{"compound": "titanium dioxide-OI (TiO2)", "space_group": "Pbca", "method": "r²SCAN+U, harmonic, at constant volume", "vibrational heat capacity C_v at 298 K from r2SCAN+U harmonic phonons [J/(mol K)]": 53.7, "experiment": "heat capacity 53.7 J/(mol K) (brookite, 292 to 322 K)"}
{"compound": "VO(AsO4)", "space_group": "C2", "method": "r²SCAN+U, harmonic, at constant volume", "vibrational heat capacity C_v at 298 K from r2SCAN+U harmonic phonons [J/(mol K)]": 121.8}
{"compound": "hexagonal InFeO3", "method": "harmonic phonons (r²SCAN+U, with PBEsol+U's Born charges)", "vibrational heat capacity C_v at 298 K from r2SCAN+U harmonic phonons [J/(mol K)]": 97.0}
{"compound": "tetragonal copper chromite (CuCr2O4)", "space_group": "I41/amd", "method": "r²SCAN+U, harmonic, at constant volume", "vibrational heat capacity C_v at 298 K from r2SCAN+U harmonic phonons [J/(mol K)]": 128.1, "experiment": "heat capacity 148.08 J/(mol K) (298 K)"}
{"compound": "AlFeCu2O4", "space_group": "P-3m1", "method": "harmonic phonons (r²SCAN+U, with PBEsol+U's Born charges)", "vibrational heat capacity C_v at 298 K from r2SCAN+U harmonic phonons [J/(mol K)]": 149.6}
{"compound": "Cu2Ta4O11", "space_group": "C2/c", "method": "r²SCAN+U, harmonic, at constant volume", "vibrational heat capacity C_v at 298 K from r2SCAN+U harmonic phonons [J/(mol K)]": 321}
{"compound": "MoLi4O5", "space_group": "P-1", "method": "r²SCAN+U, harmonic, at constant volume", "vibrational heat capacity C_v at 298 K from r2SCAN+U harmonic phonons [J/(mol K)]": 185}